DFT results

When intermetallic TmZnSn2 (P4/nmm) (compare: mixture) is calculated with DFT-PBEsol (remark: 4f levels left out), the PBEsol equilibrium volume is 21.80 Å3/atom and the E_f (PBEsol) is -0.464 eV atom⁻¹.